Computed values

| crystal | space group | theory | result |
|---|---|---|---|
| SrZrSi2O7 | C2 | r2SCAN | vib. entropy (100 K) 45 J/(mol K); vib. entropy (200 K) 120 J/(mol K); vib. entropy (298 K) 186 J/(mol K); vib. entropy (600 K) 338 J/(mol K); vib. entropy (1000 K) 468 J/(mol K) |
| In3Te2Se | I4/mmm | r2SCAN+rVV10 | vib. entropy (50 K) 60.0 J/(mol K); vib. entropy (100 K) 139.2 J/(mol K); vib. entropy (200 K) 235.8 J/(mol K); vib. entropy (298 K) 294.0 J/(mol K); vib. entropy (600 K) 397.8 J/(mol K); vib. entropy (1000 K) 474.0 J/(mol K) |
| TiTaV2O6 | P1 | r2SCAN+U | vib. entropy (50 K) 7 J/(mol K); vib. entropy (100 K) 34 J/(mol K); vib. entropy (200 K) 108 J/(mol K); vib. entropy (298 K) 176 J/(mol K); vib. entropy (600 K) 326 J/(mol K); vib. entropy (1000 K) 447 J/(mol K) |
| AgAu2F12 | P-1 | r2SCAN+rVV10 | vib. entropy (50 K) 58 J/(mol K); vib. entropy (100 K) 142 J/(mol K); vib. entropy (200 K) 290 J/(mol K); vib. entropy (298 K) 404 J/(mol K); vib. entropy (600 K) 636 J/(mol K); vib. entropy (1000 K) 820 J/(mol K) |
| AgCuZnSnTe4 | I-4 | r2SCAN+rVV10 | vib. entropy (50 K) 68.0 J/(mol K); vib. entropy (100 K) 156.0 J/(mol K); vib. entropy (200 K) 276.0 J/(mol K); vib. entropy (298 K) 352.0 J/(mol K); vib. entropy (600 K) 488.8 J/(mol K); vib. entropy (1000 K) 590.4 J/(mol K) |
| WMoSe4 | P-6m2 | r2SCAN+rVV10 | vib. entropy (50 K) 14.4 J/(mol K); vib. entropy (100 K) 52.2 J/(mol K); vib. entropy (200 K) 124.8 J/(mol K); vib. entropy (298 K) 177.6 J/(mol K); vib. entropy (600 K) 277.8 J/(mol K); vib. entropy (1000 K) 353.4 J/(mol K) |
| Bi2MnRuO8 | Cmmm | r2SCAN+U | vib. entropy (50 K) 19 J/(mol K); vib. entropy (100 K) 67 J/(mol K); vib. entropy (200 K) 172 J/(mol K); vib. entropy (298 K) 260 J/(mol K); vib. entropy (600 K) 446 J/(mol K); vib. entropy (1000 K) 594 J/(mol K) |
| Ba3LaRhO6 | R-3c | r2SCAN | vib. entropy (50 K) 28 J/(mol K); vib. entropy (100 K) 90 J/(mol K); vib. entropy (200 K) 206 J/(mol K); vib. entropy (298 K) 295 J/(mol K); vib. entropy (600 K) 472 J/(mol K); vib. entropy (1000 K) 609 J/(mol K) |